First-principles data

compound; space group; case; theory; walk-off angle along the optimal phase-matching direction at 1550 nm [degrees]; birefringence at 1550 nm; shortest wavelength generated by phase-matched frequency doubling [nm]
SrPb2Cl6; P31m; wavelength: 1550; crystal optics for second-harmonic generation (r2SCAN+rVV10's bands, shifted to HSE06's gap); 2.6; 0.098; 422